Calculated properties

Calculations on InSi₂Y₂ (Pbam, no. 55) with r²SCAN yield a calculated E_gap of 0.00 eV. With r2SCAN with spin–orbit coupling, we obtain for Lu5GaS9 (P-1) a split-off energy Δso of 0.098 eV, a spin-orbit-induced spin splitting in the valence band of 0.00 meV, a VB spin-splitting coefficient α of 0.00 eV Å, a conduction-band spin splitting of 0.00 meV and a conduction-band spin-splitting constant α of 0.00 eV Å. Calculations on PrRuSn (Pnma, no. 62) with r²SCAN yield a mean atomic volume of 22.9 A^3/atom. Calculations on BaHCl(101) grown on CuNbO₃(021) with r2SCAN+rVV10 with HSE06 band edges yield a hole barrier from BaHCl into CuNbO₃ of -0.734 eV and an electron barrier from CuNbO₃ into BaHCl of 1.46 eV. Calculations on Cl₆Eu₂K (P3̄1m, no. 162) with r2SCAN+rVV10 yield a total magnetic moment per atom of 1.44 μB per atom. With LDA, we obtain for CS₁₄ (R3̄m, no. 166) (at 6 GPa) (remark: doubtful) an orientationally averaged effective hole mass (harmonic average) of 1.067 m0. Calculations on Ga₂₄N₂₃O₂₄PZn₂₄ (Cm, no. 8) with r²SCAN yield an enthalpy of formation of -1.06 eV/atom. Calculations on O₄SiSn (I4₁/a, no. 88) with HSE yield a calculated min. direct gap of 4.041 eV.